DFT results

According to Boltzmann equation in r²SCAN+rVV10, zinc-blende aluminum phosphide (F-43m) (temperature: 300) has an average κ_lat (r2SCAN+vdW, 300 K) of 105.7 W/(m K), a smallest principal value of the lattice thermal conductivity tensor at 300 K from the Boltzmann transport equation with r²SCAN of 105.71 W/(m K), a lattice thermal conductivity anisotropy ratio κ_max/κ_min at 300 K (BTE, r2SCAN) of 1.00, a mean phonon Γ/ω at 300 K (r2SCAN BTE) of 0.30 % and a coherence fraction κC/(κP + κC) at 300 K from r2SCAN BTE calculations of 0.00 %. Experimentally, it has a thermal conductivity of 92 W/(m K) (cubic).
According to Boltzmann equation in r²SCAN+rVV10, zinc-blende BP (F-43m) (temperature: 300) has an average κ_lat (r2SCAN+vdW, 300 K) of 481.6 W/(m K), a smallest principal value of the lattice thermal conductivity tensor at 300 K from the Boltzmann transport equation with r²SCAN of 481.61 W/(m K), a lattice thermal conductivity anisotropy ratio κ_max/κ_min at 300 K (BTE, r2SCAN) of 1.00, a mean phonon Γ/ω at 300 K (r2SCAN BTE) of 0.15 % and a coherence fraction κC/(κP + κC) at 300 K from r2SCAN BTE calculations of 0.11 %. In the lab, it shows a thermal conductivity of 490 W/(m K).